With hybrid DFT (HSE06), we obtain for rock-salt CaO (Fm-3m) a HSE06 Fermi surface complexity factor for electrons of 3.5, a HSE06 electron effective mass along the lightest direction of 0.55 m₀, a HSE06 electron effective mass along the heaviest direction of 0.55 m₀, an assured electron complexity factor (HSE06) of 3.5, an assured DOS mass md* for electrons from HSE06 of 1.28 m₀ and a smallest HSE06 direct gap between the first and second conduction bands near the band edge (up to 5 eV) of 4.65 eV.

With hybrid DFT (HSE06), we obtain for BiGaO3 (Pcca) a HSE06 Fermi surface complexity factor for electrons of 1, a HSE06 electron effective mass along the lightest direction of 0.36 m₀, a HSE06 electron effective mass along the heaviest direction of 0.43 m₀, a smallest HSE06 direct gap between the first and second conduction bands near the band edge of 1.45 eV, an assured electron complexity factor (HSE06) of 1 and an assured DOS mass md* for electrons from HSE06 of 0.39 m₀.